Simulation summary

CaVN2 in R-3m; DFT-PBEsol (remark: the magnetic order is undecided); maximum on-site magnetic moment 0.48 Bohr magnetons; net magnetization 0.00 T; unsigned degree of spin polarisation at E$_F$ 0.00 %; energy of the lowest non-ferromagnetic order relative to the ferromagnetic state -3 meV per magnetic atom